First-principles data

r2SCAN gives HfZr2Ni3PdAs4 (space group Pm, #6) a C46 of -0.9 GPa. r2SCAN predicts that AgCu3O4 (space group P42/m, #84) has a C11 of 155 GPa, a C12 of 141 GPa, a C13 of 90.5 GPa, a C33 of 326 GPa, a C44 of 12.9 GPa and a C66 of 9.8 GPa. r2SCAN+rVV10 predicts that MgZnTe2 (space group I-42d, #122) has a C11 of 60.4 GPa, a C12 of 37.2 GPa, a C13 of 37.6 GPa, a C33 of 57.6 GPa, a C44 of 24.8 GPa and a C66 of 23.3 GPa. r2SCAN gives Heusler Co2NbAl (space group Fm-3m) a C11 of 312 GPa, a C12 of 146 GPa and a C44 of 135 GPa. r2SCAN+U predicts that AgTi(SO4)2 (space group C2/m) has a C11 of 88.6 GPa, a C12 of 47.2 GPa, a C13 of 27.5 GPa, a C22 of 155 GPa, a C23 of 43.9 GPa and a C33 of 50.1 GPa. r2SCAN+rVV10 predicts that (H3O)2SiF6·2H2O (space group P21/c, #14) has a C11 of 52.3 GPa, a C12 of 12.5 GPa, a C13 of 8.4 GPa, a C22 of 42.1 GPa, a C23 of 11.4 GPa and a C33 of 23.4 GPa. r2SCAN predicts that Y3PtZn3Ge2 (space group P-62m, #189) has a C11 of 141 GPa, a C12 of 39.5 GPa, a C13 of 86.2 GPa, a C33 of 150 GPa and a C44 of 77.8 GPa. r2SCAN+rVV10 gives 1T-NiTe2 a C11 of 142 GPa, a C12 of 47.3 GPa, a C13 of 29.8 GPa, a C33 of 55.7 GPa, a C44 of 16.4 GPa and a C14 of -8.6 GPa. r2SCAN+rVV10 predicts that K3ErCl6 (space group P21/c, #14) has a C46 of -1.1 GPa. r2SCAN predicts that Pt2AuSn6 (space group P-31m, #162) has a C11 of 89.3 GPa, a C12 of 76.3 GPa, a C13 of 72.4 GPa, a C33 of 93.3 GPa, a C44 of 39.2 GPa and a C15 of 7.9 GPa. r2SCAN gives LaY2ScP4 (space group P2/m, #10) a C46 of 16.1 GPa. r2SCAN+rVV10 predicts that Zr2TaTe6 (space group C2/m) has a C44 of 24.7 GPa, a C55 of 18.6 GPa, a C66 of 22.9 GPa, a C15 of 2.1 GPa, a C25 of 6.0 GPa and a C35 of 13.0 GPa. r2SCAN predicts that Ba2Pt4Ga3Sn (space group P-4m2, #115) has a C11 of 131 GPa, a C12 of 70.8 GPa, a C13 of 76.6 GPa and a C33 of 128 GPa. r2SCAN predicts that Hf2Fe3Co (space group R-3m, #166) has a C11 of 279 GPa, a C12 of 100 GPa, a C13 of 96.7 GPa, a C33 of 313 GPa, a C44 of 83.4 GPa and a C14 of 17.5 GPa. r2SCAN gives Sc4SbSe2 (space group Cmcm, #63) a C44 of 26.3 GPa, a C55 of 40.0 GPa and a C66 of 61.5 GPa. r2SCAN gives BiScSbO6 (space group P-31c, #163) a C11 of 269 GPa, a C12 of 114 GPa, a C13 of 105 GPa, a C33 of 177 GPa, a C44 of 91.0 GPa and a C15 of 9.1 GPa.